Computed values

* BaNbP2O8 (C2/m), uniaxial strain ε = +2.25% along [100]: DFT (r2SCAN) lattice constant a 8.607 Å, lattice constant b 5.291 Å, lattice constant c 7.840 Å, density 3.920 g/cm³, mean distance to the nearest neighbour 1.673 Å, shortest distance from P to its first shell of neighbours 1.508 Å